Simulation summary

1. Cu6Pt12Ni (space group R-3): r2SCAN magnetic moment per formula unit 1.26 μB
2. Ir8Na9O24 (space group R-3): r2SCAN magnetic moment per formula unit 3.00 μB
3. CsBeAuS2 (space group Fmmm): HSEsol magnetic moment per formula unit 0.00 μB
4. CaLaBiHfO6 (space group R3): r2SCAN magnetic moment per formula unit 0.00 μB